Simulation summary

When K(O2)4 (space group P1) is calculated with r2SCAN shifted to the HSE06 gap, the theoretical onset energy in excess of the band gap E_g is 0.00 eV, the direct absorption edge (α = 10 μm⁻¹) is 0.95 eV, the direct optical absorption coefficient α at λ = 589 nm is 0.27 per μm and the ideal solar cell efficiency η (thickness L = 0.5 μm, direct absorption) is 25.1 %.